Computed values

According to PBEsol+DMFT, the (110) face of MoNi₂Al intermetallic (No. 123) (film thickness 3.8 Å) has a Sommerfeld coefficient of 11.484 mJ/(mol K²).
According to PBEsol+DMFT, HfTaNb2N4 (P4mm) (remark: doubtful: differences from other cells or methods may come from unequal k-meshes, smearings or other settings) has a Sommerfeld coefficient of 7.744 mJ/(mol K²).
According to PBEsol+DMFT, Ti₄ZnCoN₂ (titanium zinc cobalt nitride) (No. 38) (-2.4% isotropic strain within the (010) plane) has a Sommerfeld coefficient of 15.552 mJ/(mol K²).
At the PBEsol+DMFT level, Zr₂TiIr₂In₃ intermetallic (No. 38) shows a Sommerfeld coefficient of 6.688 mJ/(mol K²).
At the PBEsol+DMFT level, W3MoC4 (Pmm2) shows a Sommerfeld coefficient of 3.168 mJ/(mol K²).
According to PBEsol+DMFT, Zr₂IrCo intermetallic (No. 166) has a Sommerfeld coefficient of 18.596 mJ/(mol K²).
According to PBEsol+DMFT, Co5PtCu (I4mm) has a Sommerfeld coefficient of 121.45 mJ/(mol K²).
According to PBEsol+DMFT, Cu3 Mg3 S4 Te2 (No. 156) (P = 4 GPa) has a Sommerfeld coefficient of 15.74 mJ/(mol K²).
At the PBEsol+DMFT level, Ru₂Rh₃Al₅ intermetallic (No. 123) shows a Sommerfeld coefficient of 7.52 mJ/(mol K²).
According to PBEsol+DMFT, TiIrNi2Ge2 (P4mm) has a Sommerfeld coefficient of 15.114 mJ/(mol K²).
According to PBEsol+DMFT, Nb2Ga (I4/mmm) has a Sommerfeld coefficient of 8.637 mJ/(mol K²).
According to PBEsol+DMFT, Ti2Sb2TeSe (Imm2) (at 1 GPa) has a Sommerfeld coefficient of 2.376 mJ/(mol K²).
At the PBEsol+DMFT level, ZnCu₄NiSe₈ (zinc copper nickel selenide) (No. 160) shows a Sommerfeld coefficient of 27.72 mJ/(mol K²).
At the PBEsol+DMFT level, D019 Ti₃In shows a Sommerfeld coefficient of 11.956 mJ/(mol K²).
According to PBEsol+DMFT, Mg4NiRhPt2Sb4 (I222) has a Sommerfeld coefficient of 16.21 mJ/(mol K²).
According to PBEsol+DMFT, FeGaGe (iron gallium germanide) (No. 129) has a Sommerfeld coefficient of 4.569 mJ/(mol K²).